DFT results

- Ba5Os3O15Cl (space group P6_3cm, hexagonal): r²SCAN electron mass m* in the basal (ab) plane 30 m_0, effective mass of electrons along the crystallographic c axis 17 m_0
- FeOF (iron(III) oxyfluoride) (space group P2_1/c, monoclinic): r2SCAN+U effective mass of electrons in the [101] direction 13 m_0, effective mass m_n* for electrons 8° away from [10−1] 21 m_0
- BaSrSeS (space group R3m, rhombohedral): r2SCAN+rVV10 electron mass m* in the basal (ab) plane 0.42 m_0, effective mass of electrons along the crystallographic c axis 0.43 m_0
- CaAl2Si2-type BaMg2As2 (space group P-3m1, trigonal): r2SCAN+rVV10 electron mass m* in the basal (ab) plane 0.29 m_0, effective mass of electrons along the crystallographic c axis 1.6 m_0
- Ba2NH (space group R-3m): r²SCAN electron mass m* in the basal (ab) plane 0.88 m_0, effective mass of electrons along the crystallographic c axis 1.0 m_0
- BeSnN2 (space group I-42d): r²SCAN electron mass m* in the basal (ab) plane 0.21 m_0, effective mass of electrons along the crystallographic c axis 0.26 m_0
- La2O2(CO3) (space group Cmcm): r²SCAN electron m* (∥ a) 1.1 m_0, electron effective mass along [010] 1.2 m_0, effective mass of electrons along the crystallographic c axis 3.9 m_0
- C14H14N2NiO5S2 (space group P-1, triclinic): r2SCAN+rVV10 effective mass m_n* for electrons 26° away from [1−10] 10 m_0, effective mass m_n* for electrons 13° away from [110] 30 m_0